Simulation summary

Within r2SCAN+rVV10, NaAsS2 (#14) is found to have a magnetic moment per formula unit of 0.00 μB. Within r2SCAN, Na5TlFeO4 (#9) is found to have a magnetic moment per formula unit of 0.00 μB.